Computed values

formula & symmetry & case & functional & surface formation energy [J m-2] \\
\hline
NbBa₂Li₃N₄ & C2/c, #15 & (001)-oriented surface, 14.3 Å film & PBEsol & 0.91 \\